Formula	Symmetry	Theory	Remark	Result
TiW2	Cmmm	EAM (force field)	-	unit-cell volume (12 atoms) 197.2 Å³
Ag2CdPbS4	I-42m	PET-MAD-S 1.6+D3(BJ) (machine-learned potential)	-	unit-cell volume 399.8 Å³; number of formula units Z 2
TaMoPt2	Cmmm	DFT (r2SCAN)	-	unit-cell volume 125.1 Å³; number of formula units Z 2
TaTi₂Mo₁₃	P4/mmm	r2SCAN+SOC	-	unit-cell volume (16 atoms) 251.8 Å³
Ba2Ag2ZnO2S2	I4/mmm	DFT (LDA)	-	unit-cell volume 319.6 Å³; number of formula units Z 2
Mn3Ga	Fm-3m	BEEF-vdW	not the ground state; doubtful	unit-cell volume (16 atoms) 191.5 Å³
Hg₈GaGe₂AsTe₁₆	P4̄	r2SCAN+rVV10	-	unit-cell volume (Z = 1) 909.2 Å³
ZrTiSn₂S₂Se₆	Cm	optB88-vdW	-	unit-cell volume 602.2 Å³; number of atoms in the cell 24